compound, space group, functional, result, measured
triclinic C16H10Br2O3, No. 2, HSE06, calculated lowest direct bandgap 3.42 eV; calculated band gap with SOC 3.40 eV, -
rhombohedral NiK2TeO6, No. 146, HSE06, calculated lowest direct bandgap 3.15 eV; calculated band gap with SOC 3.06 eV, -
GaN, -, GW (G0W0 from r2SCAN), calculated lowest direct bandgap 3.50 eV; Z(VBM) 0.79; CBM quasiparticle weight Z 0.82; calculated band gap with SOC 3.50 eV; calculated lowest direct energy gap with spin–orbit effects 3.50 eV, "band gap = 3.45 eV (hexagonal), band gap = 3.45 eV (298 K, direct)"
CdZnMnTe3, Imm2, HSE06, calculated lowest direct bandgap 2.29 eV; calculated band gap with SOC 2.10 eV, -
LiTiSiO4, Cmcm, HSE06, calculated lowest direct bandgap 3.15 eV; theoretical density 3.49 g/cm³; signed distance to the hull of all other phases (positive above) 5 meV/atom, -
monoclinic YLiRbCl5, No. 15, r2SCAN+rVV10, calculated lowest direct bandgap 5.31 eV, -
tetragonal NbTl2Cl6, No. 139, HSE06, calculated lowest direct bandgap 1.61 eV, -
monoclinic YBrCl2, No. 12, HSE06, calculated lowest direct bandgap 5.53 eV; calculated band gap with SOC 5.25 eV, -
trigonal NpLiCsCl6, No. 163, HSE06, calculated lowest direct bandgap 3.75 eV, -
BaAgNiMn3F11, R3c, HSE06, calculated lowest direct bandgap 3.73 eV, -
cubic antiperovskite Na3OI, -, HSE06, calculated lowest direct bandgap 3.48 eV; calculated band gap with SOC 3.43 eV; calculated lowest direct energy gap with spin–orbit effects 3.43 eV, -
triclinic NiLi2P4O12, No. 2, HSE06, calculated lowest direct bandgap 6.01 eV; theoretical density 2.56 g/cm³; signed distance to the hull of all other phases (positive above) -4 meV/atom, -